{"compound": "cubic RhSi (110) on orthorhombic GeSe (100), fit 2", "method": "r²SCAN+rVV10", "remark": "this method failed a lab check: work of separation", "work of separation per unit area [J/m^2]": 0.742}
{"compound": "tetragonal ZnSnP2 (101) on tetragonal CdSnP2 (101), fit 3", "method": "r²SCAN+rVV10", "work of separation per unit interface area [J/m^2]": 2.07, "shortest interatomic distance across the interface [angstrom]": 2.39}
{"compound": "rhombohedral BaTiF6 (10-10) on tetragonal HfO2 (001)", "method": "r²SCAN+rVV10", "work of separation per unit area [J/m^2]": 1.18, "shortest interatomic distance across the interface [angstrom]": 1.91, "interface dipole barrier [eV]": -0.674}
{"compound": "tetragonal Pt3Ge (211) on hexagonal NiSb (10-10)", "method": "r²SCAN+rVV10", "work of separation per unit area [J/m^2]": 2.14, "shortest interatomic distance across the interface [angstrom]": 2.39, "contact potential difference Φ(Pt3Ge) − Φ(NiSb) [eV]": 0.537}